Crystal & Symmetry & Theory & Result \\
\hline
I4/mcm Pt3Ge(112) on P-3m1 MgO2H2(0001), fit 2 & - & r2SCAN+rVV10 & shortest interfacial contact distance 1.92 Å; interface dipole barrier 2.56 eV \\
tetragonal Sr$_2$Au$_3$GaSn$_4$ & P$\bar{4}$m2, No. 115 & r²SCAN & interband imaginary permittivity ε″ at 3 eV 15; interband imaginary permittivity ε″ at 5 eV 5.2 \\